orthorhombic HfZrSe₄ (Cmmm) was studied in PBEsol, where its volume of the conventional unit cell equals 306.9 Å³ and its number of atoms in the cell equals 12.
Within r2SCAN+rVV10, YScCl6 (R3) is found to have a cell volume (hexagonal axes, Z = 3) of 662.9 Å³.
Ti7W6O30 (P3) was studied in vdW-DF3-opt1, where its cell volume V equals 526.1 Å³ and its number of atoms in the cell equals 43.
Within PBEsol, AlV2Re (Fm-3m) is found to have a unit cell volume (Z = 4) of 217.5 Å³.
Within r2SCAN+rVV10, Mg4ZnSe5 (Cmc21) is found to have a unit cell volume of 1012 Å³, a number of formula units Z of 4 and a volume per atom of 25.31 Å³.
tetragonal Ag₂CuPbSe₄ (I-4) was studied in PBEsol, where its unit cell volume (16 atoms) equals 407.0 Å³.
zinc blende ZnTe was studied in bond-order (force field), where its unit cell volume equals 219.1 Å³ and its number of atoms in the cell equals 8.
Within r2SCAN, rhombohedral ZrFe₅P₂ (R-3m) is found to have a unit cell volume (hexagonal axes) of 307.2 Å³, a number of atoms in the cell of 24 and a volume per atom of 12.80 Å³.
Within r2SCAN, TiNb5Ta2C6 (Amm2) is found to have a volume of the unit cell (Z = 2) of 346.8 Å³.
tetragonal FeNi₄Ga₃ (P4/mmm) was studied in PBEsol, where its conventional cell volume equals 93.14 Å³ and its number of atoms in the cell equals 8.
Within r2SCAN, schaurteite (Ca₃Ge(SO₄)₂(OH)₆·3H₂O) is found to have a unit-cell volume of 674.8 Å³ and a number of formula units Z of 2.
Within r2SCAN+rVV10, monoclinic Sn₂SeS (P2₁/m) is found to have a volume of the unit cell of 206.3 Å³, a number of formula units Z of 2 and a volume per atom of 25.79 Å³.